Computed values

amorphous Si0.7P0.3O1.84N0.2 on GaN | dielectric-dependent PBE0 (remark: a learned potential made the glass) | calculated E_g,ins: 8.21 eV
Al0.6Si0.4O1.7 deposited on GaN | dielectric-dependent PBE0 (remark: a learned potential made the glass) | calculated E_g,ins: 8.139 eV